Calculations on Na₄Br₃Cl [Pm3̄m] with PBEsol yield a unit cell volume (8 atoms) of 201.4 Å³. Calculations on CrSn3Ge3Te7 [R3] with r2SCAN yield a unit cell volume (hexagonal axes, 42 atoms) of 1214 Å³ and a volume per atom of 28.90 Å³. Calculations on AlGaN₂ [P4/mmm] with PET-OMat-S (machine-learned potential) yield a unit cell volume of 36.38 Å³ and a number of formula units Z of 1. Calculations on hcp rhenium with PBEsol yield a unit cell volume (2 atoms) of 29.11 Å³. With PBE, we obtain for chalcopyrite AgGaS2 [I-42d] a unit cell volume (Z = 4) of 357.4 Å³ and a volume per atom of 22.34 Å³. With PBEsol, we obtain for Zr₄Al₂CN [P3̄m1] a unit cell volume of 132.4 Å³ and a number of atoms in the cell of 8. With r2SCAN, we obtain for K₂PdH₂ [I4/mmm] a unit cell volume of 206.4 Å³, a number of formula units Z of 2 and a volume per atom of 20.64 Å³. Calculations on PtTe [R3m] with TM yield a unit cell volume (hexagonal axes) of 395.4 Å³, a number of formula units Z of 9 and a volume per atom of 21.97 Å³. With LAK, we obtain for CaH₁₂O₆Br₂ [P321] a unit cell volume (21 atoms) of 221.9 Å³ and a volume per atom of 10.57 Å³. Calculations on TaNbP2 [P-6] with PBE yield a unit cell volume of 216.9 Å³ and a number of formula units Z of 3. With r2SCAN, we obtain for Nb₂W₃Mo₄ [P3̄m1] a unit cell volume (9 atoms) of 145.4 Å³. Calculations on Ba₂Co₂OSe₂F₂ [I4/mmm] with PBEsol yield a unit cell volume (Z = 2) of 319.0 Å³.